First-principles data

r2SCAN+rVV10 run on Ni(111) [Fm-3m] on TiSi(001) [Pnma], lattice match 3 finished: work of separation = 3.66 J/m², shortest distance across = 2.20 Å, contact potential = 0.986 eV